| formula | symmetry | theory | result |
|---|---|---|---|
| orthorhombic LaRuSi2 | Cmcm | r²SCAN | unit cell volume (Z = 4) 307.2 Å³ |
| tetragonal MnPdCo2 | P4mm | PBE | conventional cell volume (8 atoms) 101.8 Å³; volume per atom 12.73 Å³ |
| monoclinic Ge(SO4)2·2H2O | P2_1/c | r²SCAN+rVV10 | unit cell volume (Z = 2) 324.0 Å³ |
| Na5Ca2LaN2 | R-3m | vdW-DF-cx | volume of the unit cell (hexagonal axes) 875.4 Å³; number of formula units Z 3; volume per atom 29.18 Å³ |
| cubic HgCd7Te8 | F-43m | r²SCAN+rVV10 | cell volume V 2216 Å³; number of formula units Z 4 |
| monoclinic Sc6PtSe5 | C2/m | r²SCAN | unit cell volume 499.3 Å³; number of formula units Z 2 |
| rhombohedral ZrSn3Te8 | R-3m | LDA | unit cell volume (hexagonal axes) 1111 Å³; number of atoms in the cell 36; volume per atom 30.86 Å³ |
| monoclinic Ni4Mo3WO16 | C2 | BEEF-vdW | volume of the conventional unit cell 525.8 Å³; number of atoms in the cell 48 |
| orthorhombic SrRhBi2 | Immm | r²SCAN+rVV10 | volume of the unit cell 866.6 Å³; number of atoms in the cell 32; volume per atom 27.08 Å³ |
| tetragonal IrRh4 | I4/m | BLYP | unit cell volume (10 atoms) 149.3 Å³ |
| hexagonal LiSrP | P-6m2 | HSE06 | conventional cell volume (Z = 1) 66.96 Å³; volume per atom 22.32 Å³ |
| monoclinic ordered NbAs0.25P0.75 | Cm | HSE03 | unit cell volume (16 atoms) 257.2 Å³; volume per atom 16.07 Å³ |
| cubic SrCaAgSb | F-43m | r²SCAN | volume of the unit cell 464.9 Å³; number of atoms in the cell 16; volume per atom 29.06 Å³ |
| monoclinic V2O5 (divanadium pentoxide) | Cc | SevenNet-0 (machine-learned potential) | cell volume (28 atoms) 536.9 Å³; volume per atom 19.18 Å³ |
| rhombohedral Al8AsP3Bi4 | R3m | PBE | unit cell volume (hexagonal axes) 1289 Å³; number of atoms in the cell 48 |
| orthorhombic IrCu4 | Immm | SevenNet-l3i5 (machine-learned potential) | unit cell volume (Z = 2) 125.6 Å³; volume per atom 12.56 Å³ |